First-principles data

Compound	Space group	Functional	Remark	Result
RuAs$_4$	C2/c	r2SCAN+rVV10	-	cell volume (Z = 4) 386.4 Å³
MgNiAl$_6$Nb$_2$V$_6$O$_{32}$	R3	r2SCAN+rVV10	-	cell volume (hexagonal axes) 1725 Å³; number of atoms in the cell 144
ordered Pd$_2$Sb$_{0.5}$P$_{0.5}$	Cmc2$_1$	r2SCAN meta-GGA	-	cell volume 391.0 Å³; number of atoms in the cell 24
Ca$_8$PtGe$_{15}$O$_{40}$	P2	r2SCANh	-	cell volume (64 atoms) 693.8 Å³; volume per atom 10.84 Å³
RbNa$_2$As	Fm$\bar{3}$m	r2SCAN meta-GGA	-	cell volume (Z = 4) 420.6 Å³
Ba2TbO3Cl	P4/nmm	r2SCAN meta-GGA	-	cell volume 289.8 Å³; number of atoms in the cell 14
SrBeO$_2$	Cmcm	MACE-MPA-0 (machine-learned potential)	-	cell volume (16 atoms) 183.5 Å³
LaGaAl	C2/m	SG4	-	cell volume 270.1 Å³; number of formula units Z 4; volume per atom 22.50 Å³
BaAl$_2$AgSi	I4mm	DFT (PBEsol)	-	cell volume (Z = 2) 214.8 Å³
Ta$_5$Pd$_2$	I4/mmm	PET-OMat-S (machine-learned potential)	-	cell volume 243.1 Å³; number of formula units Z 2; volume per atom 17.37 Å³
LiF	Fm-3m	DFT (PBE)	-	cell volume (Z = 4) 67.02 Å³; volume per atom 8.377 Å³
NiZn$_6$	Cmcm	r2SCAN meta-GGA	-	cell volume (28 atoms) 388.4 Å³
NaIn2Te4	I422	r2SCAN+rVV10	-	cell volume (Z = 2) 473.3 Å³
zinc(II) oxide	P6$_3$mc	r2SCAN0	-	cell volume (Z = 10) 232.8 Å³
LaMgFeH5	Imm2	r2SCAN meta-GGA	-	cell volume 166.1 Å³; number of formula units Z 2; volume per atom 10.38 Å³
BaSr$_2$Zr$_3$O$_9$	P4/mmm	rigid-ion Morse (force field)	-	cell volume 217.7 Å³; number of atoms in the cell 15
antimony sulfide	P2$_1$/m	r2SCAN+rVV10	-	cell volume 250.1 Å³; number of atoms in the cell 10
PtPd$_2$	I4/mmm	DFT (PBE)	-	cell volume 92.23 Å³; number of atoms in the cell 6
NaLiV2O6	C2/c	r2SCAN meta-GGA	-	cell volume (40 atoms) 532.8 Å³
WSSe	P$\bar{6}$m2	SevenNet-l3i5+D3(BJ) (machine-learned potential)	-	cell volume (6 atoms) 110.8 Å³; volume per atom 18.47 Å³
LaIrCu	Imma	DFT (PBEsol)	-	cell volume (Z = 4) 213.3 Å³
CsRbSF$_6$	P3m1	DFT (PBEsol)	-	cell volume 154.6 Å³; number of formula units Z 1
gamma-GaSe	R3m	PBE+D3(BJ)	-	cell volume (hexagonal axes) 293.0 Å³; number of atoms in the cell 12; volume per atom 24.42 Å³
silver(I) selenide	P2$_1$2$_1$2$_1$	CHGNet 0.3.0+D3(BJ) (machine-learned potential)	doubtful: it relaxed to a cell whose proportions differ from the given one's by over 8%	cell volume 232.9 Å³; number of formula units Z 4; volume per atom 19.41 Å³